Within BEEF-vdW, monoclinic Hf1 Se3 Te3 Zr2 in #8 is found to have a conventional cell volume (Z = 2) of 547.7 Å³.